DFT results

Formula & Symmetry & Theory & Remark & Result \\
\hline
CaB3O3(OH)5·4H2O & P2_1/c & r²SCAN+D4 & - & unit cell volume (116 atoms) 947.7 Å³ \\
TlCuBe2Te4 & I-4 & r²SCAN & - & conventional cell volume 426.1 Å³; number of atoms in the cell 16 \\
rock-salt scandium mononitride & Fm-3m & optB86b-vdW & - & cell volume 90.32 Å³; number of formula units Z 4 \\
LaSn2BiO6 & R-3 & r²SCAN & - & volume of the conventional unit cell (hexagonal axes, 30 atoms) 500.3 Å³ \\
CoNi5Si3 & Amm2 & r²SCAN & - & unit cell volume 191.9 Å³; number of atoms in the cell 18 \\
AgLi2AcBi2 & P-3m1 & SevenNet-0 (machine-learned potential) & - & unit cell volume (6 atoms) 157.0 Å³ \\
SrMn2Sn2 & Cmcm & GGA-PBE & - & volume of the conventional unit cell 496.2 Å³; number of formula units Z 4 \\
InGaB2As4 & Cm & DFT-LDA & - & conventional cell volume 292.9 Å³; number of formula units Z 2 \\
LuVHg & I4mm & PET-OMat-S (machine-learned potential) & not the ground state & unit cell volume (6 atoms) 128.6 Å³ \\
TiNbF6 & Fm-3m & SevenNet-0 (machine-learned potential) & - & cell volume V 536.7 Å³; number of formula units Z 4 \\
FrAt & Pm-3m & r²SCAN+D3(BJ)-ATM & - & cell volume 107.2 Å³; number of formula units Z 1; volume per atom 53.61 Å³ \\
Hf2W7 & P-3m1 & r²SCAN & - & volume of the conventional unit cell (Z = 1) 150.9 Å³ \\
Hf2Pt4InSn & P-3m1 & r²SCAN & - & cell volume V (Z = 1) 148.2 Å³ \\
LiPdH & P4/mmm & GGA-PBE & - & unit cell volume 30.75 Å³; number of atoms in the cell 3 \\
HfNiSi2 & P4/nmm & GGA-PBEsol & - & unit cell volume (8 atoms) 116.0 Å³ \\
Pt3Rh & Pm-3m & GGA-PBEsol & - & unit cell volume 58.58 Å³; number of formula units Z 1 \\
Pb2AlSbO6 & P4/mmm & GGA-PBE & - & unit cell volume 128.6 Å³; number of atoms in the cell 10 \\
CaFe2In3 & Cmcm & r²SCAN & - & volume of the conventional unit cell 522.0 Å³; number of formula units Z 4 \\
K3Sm2SbTe6 & C2/m & r²SCAN+rVV10 & - & unit cell volume (24 atoms) 859.2 Å³; volume per atom 35.80 Å³ \\
Nb5MnIr4 & P4/mmm & HISS & - & unit cell volume (10 atoms) 153.5 Å³ \\
Sr2MnZn2F10 & C2/m & PBE+U & - & unit cell volume (Z = 4) 823.8 Å³; volume per atom 13.73 Å³ \\
Zr6C2N3O & C2/m & MACE-MPA-0 (machine-learned potential) & - & unit cell volume (24 atoms) 299.3 Å³ \\
β-silver bismuth diselenide & - & r²SCAN & - & unit cell volume (hexagonal axes) 298.2 Å³; number of atoms in the cell 12; volume per atom 24.85 Å³ \\
Ir4GeSi3 & Pm & PET-OMat-S (machine-learned potential) & - & unit-cell volume 119.5 Å³; number of formula units Z 1 \\
Ga3Al3P2As4 & P3m1 & PET-MAD-S 1.6 (machine-learned potential) & - & volume of the unit cell (12 atoms) 264.5 Å³; volume per atom 22.04 Å³ \\
HfTiN & P3m1 & GGA-PBEsol & - & unit cell volume 41.13 Å³; number of formula units Z 1 \\
B5P3AsSb & R3m & GFN1-xTB (tight binding) & - & unit cell volume (hexagonal axes, 30 atoms) 391.7 Å³; volume per atom 13.06 Å³ \\
In2AsP & Cm & r²SCAN & - & unit-cell volume 433.5 Å³; number of formula units Z 4; volume per atom 27.09 Å³ \\
K4SnTe2Se2 & Pnma & r²SCAN+rVV10 & - & unit cell volume (36 atoms) 1321 Å³ \\
C15 LaPt2 & Fd-3m & GGA-PBE & - & unit cell volume 483.8 Å³; number of atoms in the cell 24; volume per atom 20.16 Å³ \\
Ti3Pd & Pm-3n & SCAN+rVV10 & - & cell volume V 126.3 Å³; number of atoms in the cell 8; volume per atom 15.79 Å³ \\
CaYPd4Au2 & Pmm2 & r²SCAN & - & conventional cell volume (8 atoms) 145.8 Å³ \\